Formula	Space group	Functional	Result
InKSe4Zn2	I222	r²SCAN	cell volume V 453.7 Å³; number of atoms in the cell 16
Ni4Ag	I4/m	SevenNet-l3i5 (machine-learned potential)	unit cell volume (Z = 2) 122.2 Å³
CuHf2	Fd-3m	SevenNet-l3i5 (machine-learned potential)	unit cell volume 519.1 Å³; number of formula units Z 8
InO6Sc3	Ibca	r²SCAN	cell volume V 977.6 Å³; number of formula units Z 8; volume per atom 12.22 Å³
CuMn2O6Y	Pmn2_1	r²SCAN	cell volume (20 atoms) 201.8 Å³
WC-type HfS	P-6m2	HSE	cell volume 34.06 Å³; number of atoms in the cell 2
Ge4ScTe2	R-3m	r²SCAN	unit cell volume (hexagonal axes, 21 atoms) 565.1 Å³
Pb2NbZrO6	P4/mmm	GGA-PBE	cell volume (10 atoms) 141.6 Å³
BaSr2Si3O9	P-1	r²SCAN	cell volume V 434.7 Å³; number of formula units Z 2; volume per atom 14.49 Å³
NaCl-type mercuric telluride	-	GGA-PBE	unit cell volume (8 atoms) 232.0 Å³; volume per atom 29.00 Å³
alpha-trisilicon tetranitride	P31c	GFN1-xTB (tight binding)	volume of the conventional unit cell (Z = 4) 320.1 Å³
Rh4Ru	C2/m	SevenNet-0 (machine-learned potential)	unit cell volume 142.4 Å³; number of formula units Z 2
CCaF4LuN2Rb	Pnma	r²SCAN	cell volume 690.4 Å³; number of atoms in the cell 40
Li5MgSi2	P-4m2	r²SCAN	unit-cell volume 122.6 Å³; number of formula units Z 1
CaLiPtSb	F-43m	r2SCAN+rVV10	cell volume (16 atoms) 301.0 Å³; volume per atom 18.81 Å³
Al3Ba2O18Sb3Sr4	P-3m1	r²SCAN	cell volume V (30 atoms) 374.7 Å³
CrO4Si	Cmmm	GGA-PBEsol	unit cell volume (12 atoms) 103.6 Å³
NiGaSn2O6	R3	CHGNet 0.3.0 (machine-learned potential)	cell volume (hexagonal axes) 350.8 Å³; number of atoms in the cell 30
ordered CsVTe0.5S0.5Se2	P1	r²SCAN	unit cell volume (10 atoms) 322.8 Å³
CoNiSi2	Pmn2_1	DFT-LDA	unit-cell volume 90.92 Å³; number of atoms in the cell 8
AgCuHgGeTe4	I-4	GGA-PBEsol	unit cell volume 472.6 Å³; number of formula units Z 2
B2SiV5 T2 phase	-	GGA-PBEsol	unit cell volume (32 atoms) 351.9 Å³; volume per atom 11.00 Å³
ordered In0.5Ga0.5S	P4/mmm	DFT-LDA	cell volume V 77.19 Å³; number of atoms in the cell 4
Al2O5Pb2	C2/c	r²SCAN	conventional cell volume (Z = 4) 562.3 Å³; volume per atom 15.62 Å³